| Formula | Space group | Theory | Result |
|---|---|---|---|
| Ir2Co | P-3m1 | DFT-HSE06 | cell volume V (3 atoms) 40.78 Å³ |
| CuNiMg2 | Fm-3m | MS2 | cell volume V 228.6 Å³; number of atoms in the cell 16 |
| Ge8S3Se5 | C2/m | PET-MAD-S 1.6 (machine-learned potential) | cell volume V (32 atoms) 686.8 Å³; volume per atom 21.46 Å³ |
| Pd6CuAu2Zn3 | Cmmm | vdW-DF2 | cell volume V (Z = 2) 402.9 Å³; volume per atom 16.79 Å³ |
| Co6PtAl | R-3m | DFT-r2SCAN | cell volume V (hexagonal axes, 24 atoms) 289.2 Å³ |
| MoCaBa2O6 | C2/m | PET-OMat-S (machine-learned potential) | cell volume V 304.5 Å³; number of atoms in the cell 20 |
| Ga6PSb4As | C2 | PET-OMat-S (machine-learned potential) | cell volume V (Z = 2) 653.7 Å³ |
| Mn3SrO6 | P-31m | DFT-r2SCAN | cell volume V 127.3 Å³; number of atoms in the cell 10; volume per atom 12.73 Å³ |